Calculated properties

With r²SCAN, we obtain for YRuPd2B (P4/mmm) an E_above_hull of 95 meV per atom, a cohesive energy (E_coh) of 5.60 eV atom⁻¹, an electronic density of states at the Fermi level N(E_F) of 0.13 per eV per atom, a bare Sommerfeld coefficient of 1.60 mJ/(mol K²) and a density ρ of 9.09 g/cm³.
With r²SCAN, we obtain for Ti2Al3 intermetallic (P4/m) an E_above_hull of 1 meV per atom, a cohesive energy (E_coh) of 4.49 eV atom⁻¹, an electronic density of states at the Fermi level N(E_F) of 0.59 per eV per atom, a bare Sommerfeld coefficient of 7.00 mJ/(mol K²) and a density ρ of 3.69 g/cm³.